Computed values

1. Cs1 Ge1 O1 Se2 Tl1 in C2/m: r²SCAN+rVV10 volume 30 Å³ per atom
2. BaMgF2 (barium magnesium fluoride) in R-3m: PET-MAD-S 1.6 (machine-learned potential) lowest optical phonon at the zone centre (negative if imaginary) 123.6 cm⁻¹
3. BaSrPtO3 (barium strontium platinum oxide) in C2/m: r2SCAN rms displacement at 298 K (Pt, a) 0.060 Å, rms displacement at 298 K (Pt, b) 0.058 Å, rms displacement at 298 K (Pt, c) 0.073 Å, rms displacement at 298 K (O, a) 0.131 Å, rms displacement at 298 K (O, b) 0.093 Å, rms displacement at 298 K (O, c) 0.115 Å
4. Ca2Zr7O16 in R-3: r2SCAN computed band gap 4.4 eV
5. TaRh intermetallic in Pm-3m, using the ScRh cell parameters: MGGAC density of states within about 0.2 eV of the Fermi level 1.446 states/eV per atom, mean Fermi velocity 4.274 10⁵ m/s
6. Ca2GaBr (calcium gallium bromide) in P2_1/m: r²SCAN+rVV10 electrons per atom (filled shells, Ga 4s) 1.4, band centre from the Fermi level (filled shells, Ga 4s) -6.14 eV, electrons per atom (filled shells, Ga 4p) 3.3, band centre from the Fermi level (filled shells, Ga 4p) -1.65 eV, electrons per atom (filled shells, Br 4p) 5.7, band centre from the Fermi level (filled shells, Br 4p) -6.33 eV
7. Nb6InSn in Pm-3: r2SCAN interband ε2 (3 eV) 21, interband ε2 (5 eV) 8.9
8. In3VO6 (indium vanadium oxide) in Ia-3, temperature: 300: r²SCAN+U share of the heat-carrying phonons' scattering that is by four-phonon collisions at 300 K by the Boltzmann equation in r2SCAN+U 2.1 %, free path beyond which half of the heat is carried at 300 K by the Boltzmann equation in r2SCAN+U 4.7 nm
9. MgCu2Ag in Pmmn: r2SCAN colour CIELAB (L*) 93, colour CIELAB (a*) 0.00, colour CIELAB (b*) 14, colour CIELAB (C*) 14
10. NaCuMnSe2 (sodium copper manganese selenide) in Cm, (001) biaxial strain, ε = -0.8%: PBEsol+DMFT largest lasting moment of a d shell in the paramagnet 4.741 μB, largest instantaneous moment of a d shell 4.768 μB
11. CoNiGa2Ge2 (cobalt nickel gallium germanide) in P-4m2: HSE06 volume 14 Å³ per atom
12. C15H19ClN2Pd in P-1: r²SCAN+rVV10 computed band gap 2.3 eV